Computed values

Task: estimate the PET-MAD-S 1.6 (machine-learned potential) result for GeBi2S2Te2 (space group Imm2).
Answer: unit cell volume 426.4 Å³ and number of formula units Z 2

Task: estimate the HSE result for W5Ta4 (space group P-3m1, No. 164).
Answer: unit cell volume 149.9 Å³ and number of formula units Z 1

Q: What does rev-vdW-DF2 give for AlGaInTe3 (space group Cm, No. 8)?
A: The unit cell volume is 780.1 Å³ and the number of atoms in the cell is 24.

Task: estimate the r²SCAN result for SrCd2O3 (space group C2/m).
Answer: unit cell volume 342.0 Å³ and number of formula units Z 4

Task: estimate the HSE result for InNi5P (space group P4/mmm, No. 123).
Answer: unit cell volume 84.62 Å³ and number of atoms in the cell 7

Q: What does GGA-PBE give for alpha-MnTe?
A: The unit cell volume (Z = 2) is 93.92 Å³.

Q: What does HSE give for HfPbNa2Se4 (space group P2/m, No. 10)?
A: The unit cell volume is 204.0 Å³ and the number of formula units Z is 1.

Q: What does r²SCAN+rVV10 give for Rb2CdSiTe4 (space group I-42m)?
A: The unit cell volume (Z = 2) is 553.0 Å³.

Task: estimate the DFT-LDA result for Ga2AlB2As5 (space group Cm).
Answer: unit cell volume 365.6 Å³, number of atoms in the cell 20 and volume per atom 18.28 Å³

Task: estimate the PET-OMAD-S (machine-learned potential) result for AlNb2C MAX phase (space group P63/mmc, No. 194).
Answer: unit cell volume 114.7 Å³ and number of formula units Z 2

Task: estimate the MEAM (force field) result for Cu3Co (space group R-3m, No. 166).
Answer: unit cell volume (hexagonal axes, Z = 3) 140.2 Å³

Task: estimate the r²SCAN result for Mo2S3 (space group P21/m, No. 11).
Answer: unit cell volume (10 atoms) 167.0 Å³ and volume per atom 16.70 Å³

Task: estimate the PET-OMat-S (machine-learned potential) result for ZrSiSe4 (space group I41/a, No. 88).
Answer: unit cell volume 542.2 Å³, number of atoms in the cell 24 and volume per atom 22.59 Å³

Task: estimate the r²SCAN result for Zn2Y2Te (space group P-6m2, No. 187).
Answer: unit cell volume (Z = 1) 121.9 Å³

Task: estimate the r²SCAN result for GaPO4 (space group P21, No. 4).
Answer: unit cell volume 162.5 Å³ and number of formula units Z 2

Task: estimate the r²SCAN+rVV10 result for NpSr2KCl8 (space group Pmmm, No. 47).
Answer: unit cell volume (12 atoms) 336.6 Å³

Q: What does GGA-PBEsol give for Cs2VF4 (space group I4/mmm)?
A: The unit cell volume is 259.4 Å³, the number of formula units Z is 2 and the volume per atom is 18.53 Å³.

Task: estimate the GFN1-xTB (tight binding) result for Al3InBP5 (space group R3m, No. 160).
Answer: unit cell volume (hexagonal axes) 616.1 Å³ and number of formula units Z 3

Q: What does GGA-PBEsol give for Al2GaPAs2 (space group P3m1, No. 156)?
A: The unit cell volume is 132.0 Å³ and the number of formula units Z is 1.

Task: estimate the GGA-PBEsol result for IrTiSr (space group P4/nmm, No. 129).
Answer: unit cell volume 145.1 Å³ and number of formula units Z 2

Q: What does PET-OMAD-S (machine-learned potential) give for LaIn2N3 (space group P-3m1)?
A: The unit cell volume (Z = 1) is 85.23 Å³ and the volume per atom is 14.21 Å³.

Q: What does HSE give for V2MnO5 (space group Cmcm, No. 63)?
A: The unit cell volume (32 atoms) is 363.2 Å³.

Q: What does GGA-PBEsol give for Heusler Ru2TiSi?
A: The unit cell volume is 209.3 Å³ and the number of atoms in the cell is 16.

Task: estimate the GGA-PBEsol result for SrZnCu2As2 (space group P-3m1).
Answer: unit cell volume (Z = 1) 106.7 Å³ and volume per atom 17.78 Å³

Q: What does r²SCAN+rVV10 give for Co3NiSi4 (space group R3)?
A: The unit cell volume (hexagonal axes, Z = 3) is 253.9 Å³.

Q: What does r²SCAN give for Bi6O8S (space group C2/m)?
A: The unit cell volume is 568.5 Å³ and the number of formula units Z is 2.

Task: estimate the GGA-PBE result for Sn3TiO8 (space group R-3, No. 148).
Answer: unit cell volume (hexagonal axes, 36 atoms) 398.5 Å³

Task: estimate the r²SCAN+SOC result for CaO (space group P63/mmc, No. 194).
Answer: unit cell volume 54.97 Å³ and number of atoms in the cell 4

Task: estimate the PBE+D3(BJ) result for SnTiS4 (space group P-3m1).
Answer: unit cell volume 122.5 Å³ and number of formula units Z 1

Task: estimate the r²SCAN result for Mn7F16 (space group R-3).
Answer: unit cell volume (hexagonal axes, 69 atoms) 934.3 Å³

Task: estimate the r²SCAN result for Nb13Hg3N12 (space group P-6m2, No. 187).
Answer: unit cell volume (Z = 1) 347.8 Å³ and volume per atom 12.42 Å³

Q: What does GGA-PBEsol give for HfNb3N4 (space group Pm-3m)?
A: The unit cell volume is 85.55 Å³ and the number of formula units Z is 1.